Simulation summary

Within PET-MAD-S 1.6 (machine-learned potential), chalcopyrite ZnSnAs2 is found to have a conventional cell volume of 405.0 Å³ and a number of formula units Z of 4.
CsTl2SbCl6 in R3 was studied in r²SCAN+rVV10, where its cell volume (hexagonal axes) equals 1014 Å³ and its number of formula units Z equals 3.
Within r²SCAN, Ti2Fe3 in I4/mmm is found to have a volume of the conventional unit cell (Z = 2) of 130.5 Å³ and a volume per atom of 13.05 Å³.
Within rigid-ion Morse (force field), MgZnO2 in P3m1, no. 156 is found to have a conventional cell volume (4 atoms) of 47.37 Å³.
Within rVV10, In2ZrN2 in R-3m, no. 166 is found to have a volume of the conventional unit cell (hexagonal axes) of 274.9 Å³ and a number of formula units Z of 3.
Within GGA-PBE, HfCrN in Cmmm, no. 65 is found to have a conventional cell volume of 150.1 Å³ and a number of atoms in the cell of 12.
In2S3 in Cc, no. 9 was studied in r²SCAN, where its conventional cell volume (Z = 4) equals 527.8 Å³ and its volume per atom equals 26.39 Å³.
Within PET-OMat-S (machine-learned potential), PuIn2 in Fd-3m is found to have a cell volume V of 623.7 Å³ and a number of atoms in the cell of 24.
W2SeTe3 in P3m1, no. 156 was studied in PBE+D3(BJ), where its cell volume (6 atoms) equals 138.5 Å³ and its volume per atom equals 23.08 Å³.
FeOF in P6_3/mmc, no. 194 was studied in r²SCAN+U, where its unit cell volume (6 atoms) equals 73.92 Å³.
HoRh in Pm-3m, no. 221 was studied in AM05, where its unit cell volume (Z = 1) equals 37.76 Å³.
LiAgGaAlS4 in I-4, no. 82 was studied in HSE, where its cell volume V equals 331.7 Å³ and its number of atoms in the cell equals 16.